Computed values

According to r²SCAN, the Ge_Si–Si_N complex in β-Si₃N₄ [#176] (remark: Ge_Si–Si_N(+1) can rearrange into a lower defect; the host may rearrange around Ge_Si–Si_N(+1); Ge_Si–Si_N can rearrange into a lower defect) has a charge-state transition level (2+/+) referenced to the VBM of 0.92 eV and a charge-state transition level (+/-) referenced to the VBM of 1.71 eV. According to HSE06, interstitial Ta in monoclinic HfO2 [P21/c] has a charge-state transition level (5+/4+) referenced to the VBM of 2.14 eV, a charge-state transition level (5+/4+) under the CBM of 3.57 eV, a charge-state transition level (4+/3+) referenced to the VBM of 3.02 eV, a charge-state transition level (4+/3+) under the CBM of 2.70 eV, a charge-state transition level (3+/2+) referenced to the VBM of 3.27 eV and a charge-state transition level (3+/2+) under the CBM of 2.45 eV. At the r2SCAN with HSE06 band edges level, the Mn_Zr defect in Ruddlesden–Popper Zr₂Ba₃O₇ (remark: further charges may be stable) shows a charge-state transition level (+/0) referenced to the VBM of 0.73 eV, a charge-state transition level (+/0) under the CBM of 3.96 eV, a charge-state transition level (0/-) referenced to the VBM of 2.80 eV, a charge-state transition level (0/-) under the CBM of 1.89 eV, a charge-state transition level (-/2-) referenced to the VBM of 3.48 eV and a charge-state transition level (-/2-) under the CBM of 1.21 eV. According to r2SCAN with HSE06 band edges, the V_S defect in AcSF [#129] (remark: further charges may be stable) has a charge-state transition level (2+/+) referenced to the VBM of 2.46 eV and a charge-state transition level (2+/+) under the CBM of 0.46 eV.